Task: estimate the PET-MAD-S 1.6+D3(BJ) (machine-learned potential) result for In2SSe (space group Cm, monoclinic).
Answer: unit cell volume (16 atoms) 444.9 Å³ and volume per atom 27.80 Å³

Task: estimate the PET-OMat-S (machine-learned potential) result for the rubidium cadmium hafnium selenide Rb2CdHfSe4 (space group P-6m2, hexagonal).
Answer: unit-cell volume 286.0 Å³ and number of formula units Z 1

Task: estimate the rVV10 result for NbTiS2Se2 (space group C2/m, monoclinic).
Answer: conventional cell volume (12 atoms) 251.6 Å³ and volume per atom 20.96 Å³

Q: What does r2SCAN+rVV10 give for the magnesium mercury bromide MgHg2Br6 (space group C2/m, monoclinic)?
A: The conventional cell volume is 542.5 Å³ and the number of atoms in the cell is 18.

Q: What does DFT-PBEsol give for Na2HOBr (space group P21/m)?
A: The conventional cell volume (Z = 2) is 165.0 Å³.

Q: What does r2SCAN+U give for the rubidium copper chromium fluoride RbCuCrF6 (space group C2, monoclinic)?
A: The unit cell volume is 538.6 Å³ and the number of formula units Z is 4.

Task: estimate the DFT-PBEsol result for the hafnium titanium sulfide HfTiS4 (space group P-4m2, tetragonal).
Answer: volume of the unit cell 111.9 Å³ and number of formula units Z 1

Task: estimate the DFT-r2SCAN result for Nb14ZnSn (space group P4/mmm).
Answer: conventional cell volume 288.8 Å³, number of atoms in the cell 16 and volume per atom 18.05 Å³